Crystal; Symmetry; Theory; Result
As5 Ga1 Sn3; P3m1, no. 156; r2SCAN+rVV10; "calculated density 6.10 g/cm3; ΔE vs. competing phases 36 meV per atom; cohesive energy 3.32 eV per atom; DOS(EF) 0.21 per eV per atom"
BaNpO3; Pm-3m; r²SCAN; "calculated density 8.05 g/cm3; ΔE vs. competing phases 44 meV per atom; cohesive energy 6.37 eV per atom"
N3 Sc4 Si1; P6_3/mmc, no. 194; r²SCAN; "calculated density 3.93 g/cm3; ΔE vs. competing phases 70 meV per atom; cohesive energy 6.18 eV per atom; DOS(EF) 0.14 per eV per atom"
Al2 Si1; Pmma, no. 51; r²SCAN; "calculated density 2.61 g/cm3; ΔE vs. competing phases 28 meV per atom; cohesive energy 3.92 eV per atom; DOS(EF) 0.24 per eV per atom"